{"formula": "SrNb4VO12", "sg": "P1, No. 1", "xc": "r2SCAN+U", "thermal-conductivity-weighted median phonon mean free path Λ_50 at 300 K (Boltzmann transport, r2SCAN with Hubbard U) [nm]": 25.7, "four-phonon scattering fraction for heat-carrying modes at 300 K from the Boltzmann transport equation with r2SCAN+U [%]": 5.9}